Compound, Space group, Case, Theory, Result
lanthanum oxyselenide, P-3m1, at 0.5 gigapascals, PET-OMat-S (machine-learned potential), directionally averaged lattice thermal conductivity κL at 300 K 7.823 W m⁻¹ K⁻¹; κ_lat ⊥ c at 300 K 8.418 W m⁻¹ K⁻¹; phonon thermal conductivity along the c-axis at 300 K 6.634 W m⁻¹ K⁻¹; direction-averaged lattice contribution to the thermal conductivity at 300 K with every element isotopically pure 7.950 W m⁻¹ K⁻¹
TaAs2(10-1) on a Zr3AlN(010) substrate, -, -, r2SCAN+rVV10, ideal work of separation (W_sep) 3.64 J m-2; closest atomic contact across the interface 2.55 Å; work function difference (TaAs2 minus Zr3AlN) 0.97 eV
wurtzite aluminium nitride, -, Mg-for-Al substitution neighboring a Mg-for-Al substitution (Mg(Al)–Mg(Al)), r²SCAN, (0/+1) charge transition level above the VBM -0.22 eV; (-1/0) charge transition level above the VBM 0.20 eV; (-2/-1) charge transition level above the VBM 1.14 eV
La2Zn7Sn, P-4m2, 119Sn Mössbauer spectrum, r²SCAN, Sn Mössbauer shift δ (w.r.t. CaSnO3 or SnO2) 1.82 mm/s; Sn Mössbauer ΔEQ 0.99 mm/s; principal component of the electric field gradient at the tin site -12.0 ×10²¹ V/m²; asymmetry parameter of the electric field gradient at Sn 0.00